According to PET-MAD-S 1.6 (machine-learned potential), Sr₃Mg₃SeTeS₄ (space group C2, no. 5) has a lowest optical phonon at the zone centre (negative if imaginary) of 58.32 cm⁻¹.
According to PET-OMAD-S (machine-learned potential), GaAlNP (space group R3m, no. 160) has a lowest optical phonon at the zone centre (negative if imaginary) of 68.96 cm⁻¹.
According to DFT-r2SCAN, Cu3Au-type HfPt₃ (-2.25% biaxial strain in the (001) plane, other dimensions held) has a lowest optical phonon at the zone centre (negative if imaginary) of 121.5 cm⁻¹.
According to DFT-r2SCAN, MgCd₄S₅ (space group I4̄, no. 82) has a lowest optical phonon at the zone centre (negative if imaginary) of 60.20 cm⁻¹, a mean lattice thermal conductivity at 300 K of 7.988 W/(m K), a lattice thermal conductivity across the c axis at 300 K of 8.281 W/(m K), a lattice thermal conductivity along the c axis at 300 K of 7.403 W/(m K) and a mean lattice thermal conductivity at 300 K with a single isotope of each element of 8.183 W/(m K).
According to SevenNet-0 (machine-learned potential), CuAlSn₂O₆ (space group R3, no. 146) has a lowest optical phonon at the zone centre (negative if imaginary) of 93.25 cm⁻¹.
At the EAM (force field) level, Co₂Ni₂Cu (space group R3m, no. 160) shows a lowest optical phonon at the zone centre (negative if imaginary) of 78.64 cm⁻¹.
According to vdW-DF3-opt1, sulfur (space group Cmcm, no. 63) (at 8 GPa) has a lowest optical phonon at the zone centre (negative if imaginary) of 105.5 cm⁻¹.
At the DFT (LDA) level, Sc₄Sb₃Se (space group Pm3̄m, no. 221) shows a lowest optical phonon at the zone centre (negative if imaginary) of 71.28 cm⁻¹.
According to SevenNet-l3i5 (machine-learned potential), Sc2ZnIn (space group P4/mmm) has a lowest optical phonon at the zone centre (negative if imaginary) of 83.19 cm⁻¹.
At the SevenNet-0 (machine-learned potential) level, TaNbV3 (space group Cm) shows a lowest optical phonon at the zone centre (negative if imaginary) of 94.20 cm⁻¹.
According to HISS, CaIrRuGe2 (space group I-4m2) has a lowest optical phonon at the zone centre (negative if imaginary) of 141.0 cm⁻¹.
At the rVV10 level, PtTa2S4Se2 (space group C2/m) shows a lowest optical phonon at the zone centre (negative if imaginary) of 53.93 cm⁻¹.
At the DFT-r2SCAN level, Mg₂Sn₂Se₃Te (space group Cm, no. 8) (-1% biaxial strain in the (100) plane) shows a lowest optical phonon at the zone centre (negative if imaginary) of 50.00 cm⁻¹.
At the EAM (force field) level, AlW4 (space group I4/m) shows a lowest optical phonon at the zone centre (negative if imaginary) of 118.2 cm⁻¹.
According to GFN1-xTB (tight binding), WHfMo₂S₈ (space group P6̄m2, no. 187) (remark: doubtful: it relaxed to a cell whose proportions differ from the given one's by over 8%) has a lowest optical phonon at the zone centre (negative if imaginary) of 13.91 cm⁻¹.
At the Stillinger-Weber (force field) level, Cd₄Hg₂Se₄TeS (space group Cm, no. 8) shows a lowest optical phonon at the zone centre (negative if imaginary) of 47.79 cm⁻¹.
According to DFT-PBEsol, K₂Mg₂PBi (space group P4mm, no. 99) has a lowest optical phonon at the zone centre (negative if imaginary) of 79.33 cm⁻¹.
According to DFT-PBEsol, Sc₂TiO (space group Cmmm, no. 65) has a lowest optical phonon at the zone centre (negative if imaginary) of 190.9 cm⁻¹.
At the DFT-HSE06 level, YAuOSe (space group Cmme, no. 67) shows a lowest optical phonon at the zone centre (negative if imaginary) of 33.23 cm⁻¹.
At the SevenNet-0 (machine-learned potential) level, Nb₂Ti₂CN₃ (space group P2/m, no. 10) shows a lowest optical phonon at the zone centre (negative if imaginary) of 124.8 cm⁻¹.
At the r2SCAN+D3(BJ)-ATM level, Sc₂ZnO₄ (space group R3m, no. 160) shows a lowest optical phonon at the zone centre (negative if imaginary) of 96.65 cm⁻¹, a mean electronic relative permittivity of 4.145, a long-wavelength refractive index (mean over directions) of 2.036 and a birefringence (extraordinary less ordinary index) of -0.050.
According to DFT-r2SCAN, Cd2PAt (space group I-42d) has a lowest optical phonon at the zone centre (negative if imaginary) of 27.89 cm⁻¹.
At the DFT-PBEsol level, HfZrGe₂O₈ (space group I4̄m2, no. 119) (-0.8% biaxial strain in the (100) plane) shows a lowest optical phonon at the zone centre (negative if imaginary) of 89.59 cm⁻¹, a mean lattice thermal conductivity at 300 K of 11.94 W/(m K), a lattice thermal conductivity across the c axis at 300 K of 11.31 W/(m K), a lattice thermal conductivity along the c axis at 300 K of 13.20 W/(m K) and a mean lattice thermal conductivity at 300 K with a single isotope of each element of 12.04 W/(m K).
At the DFT (LDA) level, Sc₃As₂S (space group P3̄m1, no. 164) (+2.4% biaxial strain in the (0001) plane) shows a lowest optical phonon at the zone centre (negative if imaginary) of 124.0 cm⁻¹.